Calculated properties

| Formula | Functional | Remark | Vibrational contribution to the entropy at 300 K [k_B per atom] | Zero-point energy (ZPE) [meV atom⁻¹] |
|---|---|---|---|---|
| a-PbO-TeO2 (48 mol% PbO, balance TeO2) | r²SCAN+rVV10 | a learned potential made the glass | 3.64 | 51.9 |
| amorphous La54Al46 oxide | r²SCAN+rVV10 | a learned potential made the glass | 2.51 | 68.0 |
| a-In0.52Zn0.48O1.26 | r²SCAN+rVV10 | a learned potential made the glass | 2.79 | 58.1 |
| a-BaO-B2O3-SiO2 (36.7 mol% SiO2 and 18.3 mol% B2O3, balance BaO) | r²SCAN+rVV10 | a learned potential made the glass | 2.42 | 91.2 |
| a-ZnO-Ga2O3-SnO2 (26.2 mol% SnO2 and 19 mol% Ga2O3, balance ZnO) | r²SCAN+rVV10 | a learned potential made the glass | 2.54 | 64.9 |
| a-Ge26S13Se61 | r²SCAN+rVV10 | a learned potential made the glass | 4.65 | 30.9 |
| a-Hf0.68Zr0.17Al0.1Si0.05OxNy (N/(N+O) = 0.5) | r²SCAN+rVV10 | a learned potential made the glass | 2.33 | 71.8 |
| B34Co40Fe26 metallic glass | r2SCAN | a learned potential made the glass | 2.61 | 58.4 |
| amorphous Si90Sr10 oxide | r²SCAN+rVV10 | a learned potential made the glass | 1.83 | 101 |
| a-Si0.56Al0.44OxNy (N/(N+O) = 0.09) | r²SCAN+rVV10 | a learned potential made the glass | 1.62 | 99.6 |
| a-As38S62 | r²SCAN+rVV10 | a learned potential made the glass | 4.10 | 37.6 |
| a-In2O3-Ga2O3-GeO2 (35.4 mol% In2O3 and 22 mol% Ga2O3, balance GeO2) | r²SCAN+rVV10 | a learned potential made the glass | 2.44 | 69.1 |
| amorphous Co86Nb14 | r2SCAN | a learned potential made the glass; some cells are partly ordered | 3.68 | 35.1 |
| amorphous Ge46Se54 | r²SCAN+rVV10 | a learned potential made the glass | 4.82 | 26.7 |
| a-Ge21S61Te18 | r²SCAN+rVV10 | a learned potential made the glass | 4.16 | 38.0 |
| a-SiO2-CaO-Al2O3 (30.5 mol% CaO and 13 mol% Al2O3, balance SiO2) | r²SCAN+rVV10 | a learned potential made the glass | 1.91 | 91.4 |
| a-Si0.76Mg0.24O1.76 | r²SCAN+rVV10 | a learned potential made the glass | 1.76 | 98.9 |
| a-Se13Si17Te70 | r²SCAN+rVV10 | a learned potential made the glass | 5.46 | 25.1 |
| a-TiO2-ZnO-BaO-Ta2O5 (32.5 mol% ZnO, 15.7 mol% BaO and 4.7 mol% Ta2O5, balance TiO2) | r²SCAN+rVV10 | a learned potential made the glass | 2.53 | 66.5 |
| amorphous Sb5Se61S34 | r²SCAN+rVV10 | a learned potential made the glass | 4.94 | 29.9 |
| a-SnO2-In2O3-Al2O3-ZnO (24.5 mol% ZnO, 19 mol% In2O3 and 17 mol% Al2O3, balance SnO2) | r²SCAN+rVV10 | a learned potential made the glass | 2.35 | 70.1 |
| a-HfO2-Al2O3-Y2O3-La2O3 (13.2 mol% Al2O3, 9.9 mol% Y2O3 and 9.3 mol% La2O3, balance HfO2) | r²SCAN+rVV10 | a learned potential made the glass | 2.42 | 68.1 |
| a-Si0.35Ba0.33Al0.32OxNy (N/(N+O) = 0.24) | r²SCAN+rVV10 | a learned potential made the glass | 2.25 | 83.6 |
| amorphous Al49Si28Hf23 oxynitride with 43% N | r²SCAN+rVV10 | a learned potential made the glass | 1.72 | 91.0 |